WTiRh6 in P-6m2
functional: r2SCAN+SOC
cell volume V (8 atoms): 111.9 Å³

Ge<sub>3</sub>AsO<sub>4</sub>F<sub>3</sub> in R3
functional: optPBE-vdW
cell volume V (hexagonal axes): 570.7 Å³
number of formula units Z: 3

CaY<sub>2</sub>O<sub>4</sub> in Fd-3m
functional: r2SCAN meta-GGA
cell volume V (Z = 8): 884.8 Å³
volume per atom: 15.80 Å³

NbSeS in R-3m
functional: rev-vdW-DF2
cell volume V (hexagonal axes, 18 atoms): 375.0 Å³
volume per atom: 20.83 Å³

CdMgSe<sub>2</sub> in P3m1
functional: SevenNet-l3i5+D3(BJ) (machine-learned potential)
cell volume V: 109.5 Å³
number of formula units Z: 1

ZrVSe<sub>4</sub> in P2/m
functional: r2SCAN meta-GGA
cell volume V: 144.7 Å³
number of formula units Z: 1

Sc<sub>3</sub>HfHgB<sub>7</sub> in P-3m1
functional: r2SCAN meta-GGA
cell volume V: 274.6 Å³
number of atoms in the cell: 24
volume per atom: 11.44 Å³

Cd<sub>4</sub>Hg<sub>2</sub>SSe<sub>5</sub> in P3m1
functional: r2SCAN meta-GGA
cell volume V: 342.0 Å³
number of formula units Z: 1

ZrTi<sub>3</sub>O<sub>8</sub> in Cm
functional: r2SCAN meta-GGA
cell volume V (24 atoms): 304.5 Å³

Ta<sub>2</sub>Fe in I4/mcm
functional: DFT (PBEsol)
cell volume V (12 atoms): 182.4 Å³

Ga3Al3N5P in Pmm2
functional: r2SCAN meta-GGA
cell volume V (Z = 1): 146.1 Å³

TeAsI in P21/m
functional: SevenNet-l3i5+D3(BJ) (machine-learned potential)
cell volume V: 188.7 Å³
number of atoms in the cell: 6

delafossite ScAgO<sub>2</sub> in R-3m
functional: HSE06 hybrid DFT
cell volume V (hexagonal axes, Z = 3): 166.2 Å³
volume per atom: 13.85 Å³

Zn2PbTe4 in I-42m
functional: DFT-LDA
cell volume V (14 atoms): 426.7 Å³
volume per atom: 30.48 Å³

Cs<sub>3</sub>AgF<sub>6</sub> in I4/mmm
functional: r2SCAN meta-GGA
cell volume V: 440.2 Å³
number of formula units Z: 2

CdMnI4 in Cm
functional: r2SCAN+rVV10
cell volume V: 1513 Å³
number of formula units Z: 6